ScFeIn2 in Cmcm by DFT-r2SCAN → density of states at the Fermi level 0.54 per eV per atom
NiPt2O6 in #162 by r²SCAN+U → density of states at the Fermi level 0.32 per eV per atom
ScPd3Au3 in R-3 by DFT-r2SCAN → density of states at the Fermi level 0.46 per eV per atom
WPt2Ge3 in #26 by DFT-r2SCAN → density of states at the Fermi level 0.20 per eV per atom
La5Pd2Au5 in #12 by DFT-r2SCAN → density of states at the Fermi level 0.59 per eV per atom
Hf4Ir3Zn in #139 by DFT-r2SCAN → density of states at the Fermi level 0.43 per eV per atom
SrRu4P3 in P4/mmm by DFT-r2SCAN → density of states at the Fermi level 0.64 per eV per atom
Ca2MnPd7P3 in I-4m2 by DFT-r2SCAN → density of states at the Fermi level 0.33 per eV per atom
Y2GaSn in #11 by DFT-r2SCAN → density of states at the Fermi level 0.65 per eV per atom
Ti3Pd4Al in #51 by DFT-r2SCAN → density of states at the Fermi level 0.77 per eV per atom
MoIr5 in #189 by DFT-r2SCAN → density of states at the Fermi level 0.68 per eV per atom
LaSbSe in P4/nmm by r²SCAN+rVV10 → density of states at the Fermi level 0.085 per eV per atom